Simulation summary

According to r2SCAN shifted to the HSE06 gap, TiZn2O4 in No. 74 has a refractive index at long wavelengths of 2.13, an electronic permittivity of 4.53, a refractive index at 589 nm of 2.20, a birefringence at long wavelengths of 0.134, a birefringence at 589 nm of 0.159 and a Abbe number of 21. Experiment gives TiZn2O4 (Fd-3m) a refractive index of 2.17 (at 589 nm).

At the r2SCAN+rVV10 shifted to the HSE06 gap level, C20H20N4O18Tb2 in No. 2 shows a refractive index at long wavelengths of 1.78, an electronic permittivity of 3.17, a refractive index at 589 nm of 1.82, a birefringence at long wavelengths of 0.345, a birefringence at 589 nm of 0.397 and a Abbe number of 24.

At the r2SCAN shifted to the HSE06 gap level, Ca7H12I2 in P-6 shows a refractive index at long wavelengths of 2.07, an electronic permittivity of 4.27, a refractive index at 589 nm of 2.15, a birefringence at long wavelengths of 0.024, a birefringence at 589 nm of 0.035 and a Abbe number of 19.

According to r2SCAN+U+rVV10 shifted to the HSE06 gap, TiMnCl6 in No. 162 has a refractive index at long wavelengths of 1.99, an electronic permittivity of 3.97, a refractive index at 589 nm of 2.13, a birefringence at long wavelengths of 0.132, a birefringence at 589 nm of 0.176 and an onset of direct absorption at 1 per μm of 2.59 eV.

According to r2SCAN+rVV10 shifted to the HSE06 gap, Li2Ca(CO3)2 in R-3 has a refractive index at long wavelengths of 1.61, an electronic permittivity of 2.58, a refractive index at 589 nm of 1.62, a birefringence at long wavelengths of 0.151, a birefringence at 589 nm of 0.159 and a Abbe number of 67.

At the r2SCAN+rVV10 shifted to the HSE06 gap level, PaHgK2I6 in No. 146 shows a refractive index at long wavelengths of 1.80, an electronic permittivity of 3.25, a refractive index at 589 nm of 1.85, a birefringence at long wavelengths of 0.015, a birefringence at 589 nm of 0.018 and a Abbe number of 25.

According to r2SCAN+rVV10 shifted to the HSE06 gap, C16H12N2 in P21/c has a refractive index at long wavelengths of 1.83, an electronic permittivity of 3.33, a refractive index at 589 nm of 1.89, a birefringence at long wavelengths of 0.547, a birefringence at 589 nm of 0.626 and a Abbe number of 18.

At the r2SCAN shifted to the HSE06 gap level, KAcS2O8 in No. 2 shows a refractive index at long wavelengths of 1.66, an electronic permittivity of 2.74, a refractive index at 589 nm of 1.67, a birefringence at long wavelengths of 0.025, a birefringence at 589 nm of 0.027 and a Abbe number of 80.